At the r²SCAN+U level, CuCa2F6 (Cmce, No. 64) shows a net magnetic moment of 1.00 μB per formula unit.
According to DFT-LDA, Heusler Co2MnSi (Fm-3m, No. 225) has a net magnetic moment per formula unit of 5.00 μB.
At the DFT (PBE) level, Heusler CrRu2Ge shows a total spin moment of 0.00 μB per formula unit.
According to DFT (r2SCAN), Na5Gd4Si4O16F (I-4) has a net magnetic moment of 0.00 μB/formula unit.
According to r²SCAN+rVV10, Mg4Y2C3Se (P2_1/c, No. 14) has a magnetic moment of 0.00 μB/formula unit.
At the r²SCAN+rVV10 level, Np3PaLi4Te8 (R-3m, No. 166) shows a magnetic moment of 14.00 μB/formula unit.
At the HSEsol level, MnSrSbF (P4/nmm, No. 129) shows a total magnetic moment of 0.00 μB/formula unit.
According to DFT (r2SCAN), Pd3CsSe3 (Fmmm, No. 69) has a magnetic moment of 0.00 μB/formula unit.
At the OFR2 level, CoPd2Mn (I4/mmm, No. 139) (remark: another spin order may be lower) shows a total spin moment of 6.22 μB per formula unit.
According to r²SCAN+rVV10, Ga4Bi3As (P-43m) has a net magnetic moment of 0.00 μB per formula unit.
At the DFT (r2SCAN) level, FeCo2Rh (C2/m) (remark: another spin order may be lower) shows a net magnetic moment of 7.58 μB per formula unit.
At the HSE06+D3 level, Pb3AsO4Br3 (R3m, No. 160) shows a net moment per formula unit of 0.00 μB.
According to DFT (r2SCAN), AlFeSc (Amm2, No. 38) has a net magnetic moment of 1.69 μB per formula unit.
According to DFT (r2SCAN), Ta2S (C2/m, No. 12) has a net magnetic moment of 0.00 μB per formula unit.
According to DFT (PBE), In3TiO6 (R3, No. 146) has a net magnetic moment of 0.47 μB per formula unit.
According to DFT (r2SCAN), TiMoSi2 (Pmc21) has a net moment of 0.00 μB per formula unit.
At the DFT (r2SCAN) level, IrRu2Ti3 (P-3m1, No. 164) shows a net moment of 0.00 μB/formula unit.
At the DFT (r2SCAN) level, Zr4CaP5 (R-3m, No. 166) shows a net magnetic moment of 0.00 μB per formula unit.
According to hybrid DFT (HSE06), InCu4Mn (P6_3mc, No. 186) has a total magnetic moment of 4.50 μB per formula unit.
According to DFT (r2SCAN), CuLiRb2Cl6 (Fm-3m, No. 225) has a magnetic moment per formula unit of 0.00 μB.
At the DFT (PBEsol) level, GaAlNi2Na4F14 (C2/m, No. 12) (remark: not the ground state) shows a magnetic moment of 4.00 μB per formula unit.
At the hybrid DFT (HSE06) level, RhIr3Fe2Ta2 (Fmmm, No. 69) (remark: another spin order may be lower) shows a net moment of 5.68 μB per formula unit.
According to DFT (r2SCAN), Gd4Pt3Bi4 (P-43m) has a magnetic moment per formula unit of 0.00 μB.
According to MS1, InGdS2 (R-3m, No. 166) (remark: another spin order may be lower) has a magnetic moment of 7.0 μB/formula unit.
At the LDA+SOC level, VPdSi (P63/mmc) shows a net moment of 0.14 μB per formula unit.
At the DFT (r2SCAN) level, Os5TaZr2B2 (P4/mbm, No. 127) shows a magnetic moment of 0.00 μB/formula unit.
According to optB86b-vdW, CsICl2 (cesium dichloroiodide) (R-3m, No. 166) has a total magnetic moment per formula unit of 0.00 μB.
According to DFT (r2SCAN), Ir2RuO6 (P4_2/mnm, No. 136) has a magnetic moment per formula unit of 0.26 μB.
According to r²SCAN+rVV10, UPdS4 (P2/m, No. 10) has a net moment of 0.00 μB per formula unit.
At the DFT-LDA level, TiMo2Ga (Fm-3m) shows a net moment of 0.00 μB per formula unit.
According to rev-vdW-DF2, VCrSe2Te2 (P-6m2, No. 187) (remark: another spin order may be lower) has a total spin moment per formula unit of 1.00 μB.
At the r²SCAN+rVV10 level, AgSb6PTe2 (R-3m) shows a net magnetic moment per formula unit of 0.00 μB.